{"compound": "ThNI", "space_group": "P4/nmm", "system": "vacancy on the I sublattice, in the growth that favours it most", "method": "r2SCAN+rVV10 with HSE06 band edges", "remark": "further charges may be stable", "defect formation energy at mid-gap [eV]": 0.15}
{"compound": "CrB-type WB", "system": "+2.4% biaxial strain in the (001) plane, other dimensions held", "method": "PBEsol", "mean density of states in a window of roughly ±0.2 eV centred on E_F [states/eV per atom]": 0.445, "⟨v_F⟩ [10⁵ m/s]": 6.185, "total energy per atom referenced to zero strain [meV per atom]": 28.52, "avg. in-plane stress (+ = tension) [GPa]": 17.33}
{"compound": "IrSn2", "space_group": "Fm-3m", "system": "(100) facet, terminated by a half-occupied layer of Ir, with 2 Sn beneath", "method": "r2SCAN", "azimuthally averaged tensile surface stress [N/m]": -0.4}
{"compound": "Cu2In3", "space_group": "P-3m1", "method": "PET-OMAD-S (machine-learned potential)", "V/N [Å3/atom]": 18.9}
{"compound": "C25H32N2O7", "space_group": "P1", "method": "HSE06", "calculated smallest valence-to-conduction band separation at the same k-point [eV]": 5.14, "calculated E_g^SOC [eV]": 5.14}
{"compound": "NaLiY2F8", "space_group": "Cmcm", "system": "neutral Li self-interstitial, 24-atom cell", "method": "HSE06", "remark": "doubtful: two programs disagree under PBEsol", "calculated widest DOS gap near the Fermi level E_F [eV]": 7.197, "calculated HOMO-LUMO energy gap ΔE_HL [eV]": 1.328, "cell spin magnetic moment [μB]": 1}
{"compound": "NpFe2Si2", "space_group": "I4/mmm", "method": "r2SCAN", "principal EFG component V_zz at the Fe site [×10²¹ V/m²]": -1.42, "EFG asymmetry parameter η at the Fe site": 0.24, "principal EFG component V_zz at the Si site [×10²¹ V/m²]": 2.64, "EFG asymmetry parameter η at the Si site": 0.29}
{"compound": "tetragonal Ni3P", "system": "+2.4% uniaxial strain along [001], other dimensions held", "method": "MS2", "mean density of states in a window of roughly ±0.4 eV centred on E_F [states/eV per atom]": 0.653}